DFT results

formula	space group	method	result
BaNpO2(PO4)·H2O	P21/c, #14	r²SCAN+U	size of the spin moment per neptunium atom with spin-orbit interaction included 1.48 Bohr magnetons; net spin moment with SOC 0.93 μB per formula unit
Ba2PuZrO6	Fm-3m, #225	r2SCAN meta-GGA	size of the spin moment per plutonium atom with spin-orbit interaction included 3.35 Bohr magnetons
Sc2WFe3	P63/mmc	r2SCAN meta-GGA	size of the spin moment per iron atom with spin-orbit interaction included 2.27 Bohr magnetons
WFe14Ge	Cmmm, #65	r2SCAN meta-GGA	size of the spin moment per tungsten atom with spin-orbit interaction included 0.53 Bohr magnetons; net spin moment with SOC 34.94 μB per formula unit
Ba3Pu2MoO9	P2/m, #10	r2SCAN meta-GGA	size of the spin moment per plutonium atom with spin-orbit interaction included 3.41 Bohr magnetons; net spin moment with SOC 9.67 μB per formula unit
francisite-type BiCu3O2(SeO3)2I	-	r²SCAN+U+rVV10	size of the spin moment per copper atom with spin-orbit interaction included 0.69 Bohr magnetons; net spin moment with SOC 2.99 μB per formula unit
Ni2Pt3	P-1, #2	r2SCAN meta-GGA	size of the spin moment per nickel atom with spin-orbit interaction included 0.99 Bohr magnetons; size of the spin moment per platinum atom with spin-orbit interaction included 0.31 Bohr magnetons; net spin moment with SOC 2.74 μB per formula unit
Ti2Mn2Sn	Cmmm, #65	r2SCAN meta-GGA	size of the spin moment per titanium atom with spin-orbit interaction included 0.97 Bohr magnetons; size of the spin moment per manganese atom with spin-orbit interaction included 3.21 Bohr magnetons; net spin moment with SOC 4.10 μB per formula unit
Pu4ZrO10	R-3m, #166	r²SCAN+U	size of the spin moment per plutonium atom with spin-orbit interaction included 3.47 Bohr magnetons
LiTl3Pa2Te6	C2/m, #12	r²SCAN+rVV10	size of the spin moment per protactinium atom with spin-orbit interaction included 0.98 Bohr magnetons
Cs3TiTe3	C2/m	r²SCAN+rVV10	size of the spin moment per titanium atom with spin-orbit interaction included 0.45 Bohr magnetons
NbVPt14	P4/mmm	r2SCAN meta-GGA	size of the spin moment per vanadium atom with spin-orbit interaction included 1.40 Bohr magnetons
FeHf(SO4)3	Cc, #9	r²SCAN+U	size of the spin moment per iron atom with spin-orbit interaction included 3.50 Bohr magnetons
MnIrGa	P-62m	r2SCAN meta-GGA	size of the spin moment per manganese atom with spin-orbit interaction included 3.79 Bohr magnetons
U2Co3Si5	Ibam, #72	r2SCAN meta-GGA	size of the spin moment per uranium atom with spin-orbit interaction included 1.63 Bohr magnetons
Co2PdPt	P4/nmm, #129	r2SCAN meta-GGA	size of the spin moment per palladium atom with spin-orbit interaction included 0.30 Bohr magnetons; size of the spin moment per platinum atom with spin-orbit interaction included 0.34 Bohr magnetons; net spin moment with SOC 4.67 μB per formula unit
Hf3Ti4Bi2	C2/m, #12	r2SCAN meta-GGA	size of the spin moment per titanium atom with spin-orbit interaction included 0.81 Bohr magnetons
AgBi2F8	C2/m, #12	r2SCAN meta-GGA	size of the spin moment per silver atom with spin-orbit interaction included 0.55 Bohr magnetons
Tl3MnPu2Se6	C2/m, #12	r²SCAN+rVV10	size of the spin moment per manganese atom with spin-orbit interaction included 4.40 Bohr magnetons; size of the spin moment per plutonium atom with spin-orbit interaction included 4.38 Bohr magnetons; net spin moment with SOC 13.71 μB per formula unit
RbKNpO4	I4mm, #107	r2SCAN meta-GGA	size of the spin moment per neptunium atom with spin-orbit interaction included 0.88 Bohr magnetons
Zn2CoWO6	R3, #146	r²SCAN+U	size of the spin moment per cobalt atom with spin-orbit interaction included 2.59 Bohr magnetons
Hg2UF6	P-31m, #162	r²SCAN+rVV10	size of the spin moment per uranium atom with spin-orbit interaction included 0.80 Bohr magnetons; net spin moment with SOC 0.94 μB per formula unit
K2UTcO6	Fm-3m, #225	r2SCAN meta-GGA	size of the spin moment per technetium atom with spin-orbit interaction included 1.57 Bohr magnetons
Tl3MnSb2Se6	C2/m, #12	r²SCAN+rVV10	size of the spin moment per manganese atom with spin-orbit interaction included 4.23 Bohr magnetons; net spin moment with SOC 4.10 μB per formula unit